We ran r2SCAN on Cu₅Sn₂S₇ [No. 5] and found that its E_above_hull is 2 meV/atom, its cohesion energy is 3.77 eV atom⁻¹, its density of states at the Fermi energy is 0.37 per eV per atom, its unenhanced Sommerfeld coefficient γ is 12.2 mJ/(mol K²), its ρ_calc is 4.74 g cm⁻³ and its SOC-corrected formation energy is -0.434 eV atom⁻¹.

When B₂CS [No. 122] is calculated with PBEsol, the lowest zone-center optical phonon frequency (negative if imaginary) is 387.4 cm-1, the average linear thermal expansion coefficient at 300 K is 3.161 ×10⁻⁶ K⁻¹, the linear thermal expansion coefficient perpendicular to the c axis at 300 K is 3.576 ×10⁻⁶ K⁻¹, the linear expansion coefficient α∥c at 300 K is 2.332 ×10⁻⁶ K⁻¹, the thermodynamic Grüneisen parameter γth at 300 K is 0.874 and the heat capacity Cp at 300 K is 50.56 J/(mol K).

We ran r2SCAN+DMFT at 600 K with a fixed double counting on Gd₃Co₂Ge₄ [No. 12] and found that its minimum of the magnetic-ion character at the VBM and at the CBM (DMFT, 0 if gapless or if the gap is set by a wide band) is 0.00 % and its electronic heat capacity coefficient by DMFT is 16.2 mJ/(mol K²).

When Sc₅Zr₄ [No. 139] is calculated with r2SCAN, the E_above_hull is 67 meV/atom, the cohesion energy is 4.71 eV atom⁻¹, the density of states at the Fermi energy is 1.18 per eV per atom, the unenhanced Sommerfeld coefficient γ is 24.93 mJ/(mol K²) and the ρ_calc is 4.54 g cm⁻³.

When Rb₃Pa₃US₈ [No. 166] is calculated with r2SCAN+rVV10, the E_above_hull is 58 meV/atom, the cohesion energy is 5.34 eV atom⁻¹, the density of states at the Fermi energy is 0.49 per eV per atom, the unenhanced Sommerfeld coefficient γ is 17.1 mJ/(mol K²), the ρ_calc is 5.48 g cm⁻³ and the SOC-corrected formation energy is -1.750 eV atom⁻¹.

We ran r2SCAN, harmonic, at constant volume on NaNb3O8 [Ibam] and found that its Cv (r2SCAN, harmonic, T = 298 K) is 224 J/(mol K).

We ran PBEsol+DMFT on BaSrNi₂Zn₂Ge₄ [No. 21] (at p = 8 GPa) and found that its electronic specific heat coefficient Cel/T is 12.90 mJ/(mol K²).

We ran r2SCAN on Na₂SrCaF₈ [No. 44] and found that its E_above_hull is 83 meV/atom, its cohesion energy is 4.12 eV atom⁻¹, its density of states at the Fermi energy is 0.19 per eV per atom, its unenhanced Sommerfeld coefficient γ is 5.3 mJ/(mol K²) and its ρ_calc is 3.22 g cm⁻³.

We ran r2SCAN on Al₂Si₂O₇ [No. 15] and found that its isochoric molar heat capacity at 50 K is 11 J/(mol K), its isochoric molar heat capacity at 100 K is 45 J/(mol K), its isochoric molar heat capacity at 200 K is 117 J/(mol K), its isochoric molar heat capacity at 298 K is 165 J/(mol K), its isochoric molar heat capacity at 600 K is 233 J/(mol K) and its isochoric molar heat capacity at 1000 K is 257 J/(mol K).

When LaRhPt [Imma] is calculated with PBEsol+DMFT, the electronic specific heat coefficient Cel/T is 5.907 mJ/(mol K²).

We ran r2SCAN+rVV10 on K₄AgPu₃Se₈ [No. 166] and found that its E_above_hull is 45 meV/atom, its cohesion energy is 3.98 eV atom⁻¹, its density of states at the Fermi energy is 0.67 per eV per atom, its unenhanced Sommerfeld coefficient γ is 25.1 mJ/(mol K²), its ρ_calc is 5.87 g cm⁻³ and its SOC-corrected formation energy is -1.511 eV atom⁻¹.

We ran r2SCAN on Sr₂CuAg₂ [No. 12] and found that its E_above_hull is 41 meV/atom, its cohesion energy is 2.84 eV atom⁻¹, its density of states at the Fermi energy is 0.48 per eV per atom, its unenhanced Sommerfeld coefficient γ is 5.70 mJ/(mol K²) and its ρ_calc is 5.53 g cm⁻³.